compound; symmetry; functional; result
trigonal LiNaTeCl₆; P3̄1c, no. 163; r2SCAN+rVV10; "EFG asymmetry parameter η at the Te site 0.00; main component Vzz of the EFG tensor at Cl 16.5 ×10²¹ V/m²; EFG asymmetry parameter η at the Cl site 0.28; Cl NQCC (absolute value) 32.6 MHz; highest ν_NQR(Cl) 16.5 MHz"
tetragonal AlAuAg₂; I4/mmm, no. 139; DFT (r2SCAN); "lightness (L*) 88; CIELAB a* 1; colour coordinate b* -1; C*ab 2"
tetragonal ordered Hf₁.₅Zr₀.₅Mn; P4/mmm, no. 123; DFT (r2SCAN); V/N 20 A^3/atom
trigonal RbUP₂O₈; P3̄m1, no. 164; r2SCAN+U; conduction-band effective mass parallel to the ab plane 2.7 m₀